[DFT (r2SCAN)] Sr3MgTcO6 (No. 167): volume of the conventional unit cell (hexagonal axes) = 904.9 Å³, number of formula units Z = 6
[DFT (r2SCAN)] Rh: volume of the conventional unit cell = 55.83 Å³, number of atoms in the cell = 4